Calculated properties

Crystal, Space group, System, Method, Result
trigonal Rb₂PbSnSb₂, P3m1, -, r2SCAN+rVV10, NN Sn–Sb separation 2.94 Å; NN Pb–Sb separation 2.97 Å; NN Rb–Sb separation 3.61 Å
KAuCl2, R-3m, -, HSE06+BSE, ground-state direct-exciton binding energy 2.573 eV; n_BSE(589 nm) 1.740
monoclinic FrNaFe₂Cl₈, C2/m, -, r2SCAN+U+rVV10, Curie–Weiss temperature -6.5 K
RbCr3S3, P63/m, at 300 K, r2SCAN, κ_L along a 0.72 W m⁻¹ K⁻¹; phonon thermal conductivity along b 0.72 W m⁻¹ K⁻¹; phonon thermal conductivity parallel to c 7.8 W m⁻¹ K⁻¹